DFT results

FrNa2AsSe4 [I-42m] was studied in DFT (PBEsol), where its VRH shear modulus G equals 6.51 GPa, its VRH-averaged elastic modulus E equals 17.56 GPa, its C11 equals 38.46 GPa, its C12 equals 19.22 GPa and its C13 equals 11.37 GPa.